Calculated properties

At the HSE06 hybrid DFT level, Mg5ZnTeS2Se3 (P1) shows a calculated band gap of 3.2 eV. At the r2SCAN meta-GGA level, CrGa₃Pd₁₂ (P4/mmm) shows a calculated band gap of 0.0 eV.